Crystal	Space group	Method	C–H nearest-neighbor distance [angstrom]	C–N nearest-neighbor distance [angstrom]	C–O nearest-neighbor distance [angstrom]	O–N nearest-neighbor distance [angstrom]	Ag–N nearest-neighbor distance [angstrom]
C5H6AgN3O2	Fdd2	r2SCAN+rVV10	1.09	1.16	1.25	1.25	2.07